First-principles data

ScMnGa [P4122] was studied in DFT (r2SCAN), where its total spin moment per formula unit equals 0.00 μB.
Within r2SCAN+rVV10, Li2InAs [Fm-3m] is found to have a magnetic moment of 0.00 μB/formula unit.
Er5Rh2Te2 [Cmce] was studied in r2SCAN+rVV10 (remark: 4f moments left out; the magnetic order is undecided), where its net moment equals 0.81 μB/formula unit.
YCo2In [Pmma] was studied in DFT (r2SCAN), where its magnetic moment equals 0.00 μB per formula unit.
Within DFT (r2SCAN), BaAuSn [P63/mmc] is found to have a net moment of 0.29 μB/formula unit.
Within optB86b-vdW, FePd4Pt4 [C2/m] (remark: another spin order may be lower) is found to have a net magnetisation per formula unit of 4.74 μ_B.
Sr2PdIrO6 [C2/m] was studied in DFT (r2SCAN), where its net magnetisation per formula unit equals 0.00 μ_B.
CrPtPdNi [P2/m] was studied in DFT-PBEsol (remark: not the ground state), where its net magnetisation per formula unit equals 3.26 μ_B.
K6HfF12 [R-3] was studied in DFT (r2SCAN), where its total magnetic moment equals 2.00 μB/formula unit.
MnRh6Cd4In [Amm2] was studied in DFT-PBEsol (remark: another spin order may be lower), where its net moment equals 3.74 μB/formula unit.
Within DFT (r2SCAN), Ca3Sc4O8 [Cmcm] is found to have a magnetic moment of 0.00 μB/formula unit.
Within r2SCAN+rVV10, Co3Hf3SbTe3 [R3m] is found to have a net magnetisation per formula unit of 0.00 μ_B.